DFT results

- orthorhombic Zr<sub>3</sub>GaO [Cmcm, No. 63]: phonons alone in r²SCAN, at 300 K mean free path of electrons at 300 K in r2SCAN 4.6 nm
- Sc4Ni2In5 [P2/m]: phonons alone in r²SCAN, at 300 K mean free path of electrons at 300 K in r2SCAN 5.9 nm
- rhombohedral BaLa<sub>3</sub>Se<sub>4</sub> [R-3m, No. 166]: phonons alone in r²SCAN, at 300 K mean free path of electrons at 300 K in r2SCAN 5.9 nm
- monoclinic Hf<sub>8</sub>C<sub>2</sub>N<sub>3</sub> [C2/m, No. 12]: phonons alone in r²SCAN, at 300 K mean free path of electrons at 300 K in r2SCAN 4.5 nm
- orthorhombic TiNbB<sub>4</sub> [Cmcm, No. 63]: phonons alone in r²SCAN, at 300 K mean free path of electrons at 300 K in r2SCAN 16.1 nm
- monoclinic Sc<sub>5</sub>HfN<sub>4</sub> [C2/m, No. 12]: phonons alone in r²SCAN, at 300 K mean free path of electrons at 300 K in r2SCAN 8.0 nm